Simulation summary

| crystal | space group | theory | result |
|---|---|---|---|
| tetragonal Ba4PtGa4 | P4_2/nmc, tetragonal | DFT (r2SCAN) | electrons per atom (filled shells, Ba 5p) 5.9; band centre from the Fermi level (filled shells, Ba 5p) -14.21 eV; electrons per atom (filled shells, Pt 5d) 9.2; band centre from the Fermi level (filled shells, Pt 5d) -3.34 eV; electrons per atom (filled shells, Ga 4s) 1.4; band centre from the Fermi level (filled shells, Ga 4s) -5.58 eV |
| Pb5MnS6 | C2/m | r2SCAN+rVV10 | electrons per atom (filled shells, Pb 6s) 1.9; band centre from the valence band top (filled shells, Pb 6s) -7.17 eV; electrons per atom (filled shells, Pb 6p) 1.5; electrons per atom (filled shells, Mn 3d) 5.3; band centre from the valence band top (filled shells, Mn 3d) -2.81 eV; electrons per atom (filled shells, S 3p) 4.7 |
| monoclinic AgZrO(AsO4) | C2/c, monoclinic | DFT (r2SCAN) | electrons per atom (filled shells, As 4p) 1.2; band centre from the valence band top (filled shells, As 4p) -6.02 eV; electrons per atom (filled shells, O 2p) 5.0; band centre from the valence band top (filled shells, O 2p) -3.43 eV |
| hexagonal NiZn2Ga | P6_3/mmc, hexagonal | DFT (r2SCAN) | electrons per atom (filled shells, Ni 3d) 9.0; band centre from the Fermi level (filled shells, Ni 3d) -2.11 eV; electrons per atom (filled shells, Zn 3d) 10; band centre from the Fermi level (filled shells, Zn 3d) -7.56 eV; electrons per atom (filled shells, Ga 4s) 1.5; band centre from the Fermi level (filled shells, Ga 4s) -6.92 eV |
| fcc holmium | - | DFT (r2SCAN) | electrons per atom (filled shells, Ho 5d) 2.1; band centre from the Fermi level (filled shells, Ho 5d) -0.99 eV |
| Pd2SnBi | Pmmn | DFT (r2SCAN) | electrons per atom (filled shells, Bi 6s) 1.8; band centre from the Fermi level (filled shells, Bi 6s) -11.02 eV; electrons per atom (filled shells, Bi 6p) 3.1; band centre from the Fermi level (filled shells, Bi 6p) -3.17 eV |
| trigonal K3CeTa2O9 | P-3m1, trigonal | DFT (r2SCAN) | electrons per atom (filled shells, K 3p) 6.0; band centre from the Fermi level (filled shells, K 3p) -11.41 eV; electrons per atom (filled shells, Ce 5d) 1.5; band centre from the Fermi level (filled shells, Ce 5d) -2.64 eV; electrons per atom (filled shells, Ce 4f) 0.9; band centre from the Fermi level (filled shells, Ce 4f) -1.36 eV |
| rhombohedral Zr3Fe8Sn | R3m, rhombohedral | DFT (r2SCAN) | electrons per atom (filled shells, Sn 5p) 3.2; band centre from the Fermi level (filled shells, Sn 5p) -3.62 eV |
| CaSbO2I | P21/m | DFT (r2SCAN) | electrons per atom (filled shells, I 5p) 5.6; band centre from the valence band top (filled shells, I 5p) -1.77 eV |
| Ba2ZnSi2O7 | C2/c | DFT (r2SCAN) | electrons per atom (filled shells, Ba 5p) 5.9; band centre from the valence band top (filled shells, Ba 5p) -10.28 eV; electrons per atom (filled shells, Zn 3d) 9.9; band centre from the valence band top (filled shells, Zn 3d) -3.75 eV; electrons per atom (filled shells, Si 3p) 0.9; band centre from the valence band top (filled shells, Si 3p) -3.83 eV |
| orthorhombic Zr2Au4Al3 | Cmce, orthorhombic | DFT (r2SCAN) | electrons per atom (filled shells, Zr 4d) 3.1; band centre from the Fermi level (filled shells, Zr 4d) -2.06 eV; electrons per atom (filled shells, Au 5d) 9.5; band centre from the Fermi level (filled shells, Au 5d) -5.69 eV; electrons per atom (filled shells, Al 3p) 2.5; band centre from the Fermi level (filled shells, Al 3p) -3.88 eV |
| orthorhombic BaAl2Te4 | Cccm, orthorhombic | r2SCAN+rVV10 | electrons per atom (filled shells, Ba 5p) 6.0; band centre from the valence band top (filled shells, Ba 5p) -12.87 eV; electrons per atom (filled shells, Al 3p) 1.8; electrons per atom (filled shells, Te 5s) 1.7; band centre from the valence band top (filled shells, Te 5s) -10.23 eV; electrons per atom (filled shells, Te 5p) 4.7 |
| monoclinic In3NpCl6 | P2_1/c, monoclinic | r2SCAN+U | electrons per atom (filled shells, Cl 3p) 5.4; band centre from the valence band top (filled shells, Cl 3p) -3.30 eV |
| tetragonal LaY4Rh5 | P4/mmm, tetragonal | DFT (r2SCAN) | electrons per atom (filled shells, La 5d) 2.2; band centre from the Fermi level (filled shells, La 5d) -2.44 eV; electrons per atom (filled shells, La 4f) 0.2; band centre from the Fermi level (filled shells, La 4f) -1.88 eV; electrons per atom (filled shells, Y 4d) 2.0; band centre from the Fermi level (filled shells, Y 4d) -2.49 eV |
| Ba2CaZn3F12 | R-3m | DFT (r2SCAN) | electrons per atom (filled shells, Ba 5p) 5.9; band centre from the valence band top (filled shells, Ba 5p) -10.27 eV; electrons per atom (filled shells, Zn 3d) 10; band centre from the valence band top (filled shells, Zn 3d) -3.11 eV; electrons per atom (filled shells, F 2p) 5.8; band centre from the valence band top (filled shells, F 2p) -2.77 eV |
| monoclinic C8H12BGaIN4S2 | C2/m, monoclinic | r2SCAN+rVV10 | electrons per atom (filled shells, C 2p) 2.7; band centre from the valence band top (filled shells, C 2p) -5.70 eV; electrons per atom (filled shells, N 2p) 3.3; band centre from the valence band top (filled shells, N 2p) -6.25 eV; electrons per atom (filled shells, H 1s) 0.7; band centre from the valence band top (filled shells, H 1s) -5.72 eV |
| hexagonal MgHf4InC2 | P-6m2, hexagonal | DFT (r2SCAN) | electrons per atom (filled shells, C 2p) 3.3; band centre from the Fermi level (filled shells, C 2p) -3.56 eV |
| orthorhombic TlVO(SO4)2 | P2_12_12_1, orthorhombic | DFT (r2SCAN) | electrons per atom (filled shells, S 3p) 1.2; band centre from the valence band top (filled shells, S 3p) -6.14 eV; electrons per atom (filled shells, O 2p) 4.8; band centre from the valence band top (filled shells, O 2p) -2.95 eV |
| monoclinic LiSrGdSe3 | C2/m, monoclinic | r2SCAN+rVV10 | electrons per atom (filled shells, Gd 5d) 1.9; electrons per atom (filled shells, Gd 4f) 7.1; band centre from the valence band top (filled shells, Gd 4f) -4.51 eV; electrons per atom (filled shells, Se 4p) 5.0; band centre from the valence band top (filled shells, Se 4p) -1.73 eV |
| cubic ZrCuAgIn | F-43m, cubic | DFT (r2SCAN) | electrons per atom (filled shells, Zr 4d) 3.3; band centre from the Fermi level (filled shells, Zr 4d) -2.56 eV; electrons per atom (filled shells, Cu 3d) 9.7; band centre from the Fermi level (filled shells, Cu 3d) -3.54 eV; electrons per atom (filled shells, Ag 4d) 9.7; band centre from the Fermi level (filled shells, Ag 4d) -6.05 eV |
| orthorhombic LaFe2Ga3 | Cmcm, orthorhombic | DFT (r2SCAN) | electrons per atom (filled shells, Ga 4s) 1.1; band centre from the Fermi level (filled shells, Ga 4s) -6.92 eV; electrons per atom (filled shells, Ga 4p) 2.3; band centre from the Fermi level (filled shells, Ga 4p) -3.18 eV |
| FeNi2Rh5 | I4/mmm | DFT (r2SCAN) | electrons per atom (filled shells, Fe 3d) 6.4; band centre from the Fermi level (filled shells, Fe 3d) -3.50 eV; electrons per atom (filled shells, Ni 3d) 8.7; band centre from the Fermi level (filled shells, Ni 3d) -2.17 eV; electrons per atom (filled shells, Rh 4d) 8.3; band centre from the Fermi level (filled shells, Rh 4d) -2.90 eV |
| monoclinic Cs3SbS4·H2O | P2_1/c, monoclinic | r2SCAN+rVV10 | electrons per atom (filled shells, O 2p) 5.1; band centre from the valence band top (filled shells, O 2p) -4.60 eV; electrons per atom (filled shells, H 1s) 0.4; band centre from the valence band top (filled shells, H 1s) -7.53 eV; electrons per atom (filled shells, S 3p) 4.9; band centre from the valence band top (filled shells, S 3p) -1.01 eV |
| tetragonal Pd7As2Te | I4/mmm, tetragonal | DFT (r2SCAN) | electrons per atom (filled shells, Te 5s) 1.8; band centre from the Fermi level (filled shells, Te 5s) -12.10 eV; electrons per atom (filled shells, Te 5p) 4.0; band centre from the Fermi level (filled shells, Te 5p) -4.82 eV |
| orthorhombic VNiPt2 | Pmmn, orthorhombic | DFT (r2SCAN) | electrons per atom (filled shells, V 3d) 3.8; band centre from the Fermi level (filled shells, V 3d) -2.56 eV; electrons per atom (filled shells, Ni 3d) 8.8; band centre from the Fermi level (filled shells, Ni 3d) -1.74 eV; electrons per atom (filled shells, Pt 5d) 8.9; band centre from the Fermi level (filled shells, Pt 5d) -4.26 eV |
| triclinic C5H10N2S5 | P-1, triclinic | r2SCAN+rVV10 | electrons per atom (filled shells, C 2p) 2.7; band centre from the valence band top (filled shells, C 2p) -5.44 eV; electrons per atom (filled shells, H 1s) 0.6; band centre from the valence band top (filled shells, H 1s) -5.82 eV; electrons per atom (filled shells, N 2p) 3.4; band centre from the valence band top (filled shells, N 2p) -5.79 eV |
| monoclinic Ba2Sn3Bi2 | C2/m, monoclinic | r2SCAN+rVV10 | electrons per atom (filled shells, Bi 6s) 1.8; band centre from the Fermi level (filled shells, Bi 6s) -10.88 eV; electrons per atom (filled shells, Bi 6p) 3.7; band centre from the Fermi level (filled shells, Bi 6p) -2.43 eV |
| TaNbInC | P-6m2 | DFT (r2SCAN) | electrons per atom (filled shells, In 5p) 2.2; band centre from the Fermi level (filled shells, In 5p) -3.58 eV; electrons per atom (filled shells, C 2p) 3.2; band centre from the Fermi level (filled shells, C 2p) -5.07 eV |
| ZrIrSn | P-62m | DFT (r2SCAN) | electrons per atom (filled shells, Sn 5p) 2.9; band centre from the Fermi level (filled shells, Sn 5p) -3.80 eV |
| monoclinic Ba2Pd6SnSi | C2/m, monoclinic | DFT (r2SCAN) | electrons per atom (filled shells, Sn 5p) 3.1; band centre from the Fermi level (filled shells, Sn 5p) -2.77 eV; electrons per atom (filled shells, Si 3p) 2.9; band centre from the Fermi level (filled shells, Si 3p) -3.44 eV |
| tetragonal Pd4Cu3In | P4/mmm, tetragonal | DFT (r2SCAN) | electrons per atom (filled shells, Pd 4d) 9.4; band centre from the Fermi level (filled shells, Pd 4d) -2.94 eV; electrons per atom (filled shells, Cu 3d) 9.8; band centre from the Fermi level (filled shells, Cu 3d) -2.22 eV; electrons per atom (filled shells, In 5s) 1.2; band centre from the Fermi level (filled shells, In 5s) -6.44 eV |
| tetragonal LaFeRhSi2 | I-4m2, tetragonal | DFT (r2SCAN) | electrons per atom (filled shells, La 5d) 2.3; band centre from the Fermi level (filled shells, La 5d) -2.85 eV; electrons per atom (filled shells, La 4f) 0.2; band centre from the Fermi level (filled shells, La 4f) -2.18 eV; electrons per atom (filled shells, Fe 3d) 6.9; band centre from the Fermi level (filled shells, Fe 3d) -2.10 eV |